Computed values

Formula	Symmetry	Functional	Result
hexagonal CaRh3SnGe	P-6m2, no. 187	HSE06	shear modulus (VRH average) 65.31 GPa; Young's modulus (Voigt–Reuss–Hill average) 168.8 GPa; elastic constant C11 188.0 GPa; elastic constant C12 72.16 GPa; elastic constant C13 117.2 GPa; elastic constant C33 290.1 GPa
orthorhombic Zr2ZnIn	Cmmm, no. 65	PET-OMAD-S (machine-learned potential)	shear modulus (VRH average) 49.76 GPa; Young's modulus (Voigt–Reuss–Hill average) 128.7 GPa; Poisson's ratio νH in the Hill approximation 0.293; polycrystalline longitudinal sound velocity 4.703 km s⁻¹; vt (polycrystal) 2.546 km s⁻¹; θD^el 313.7 K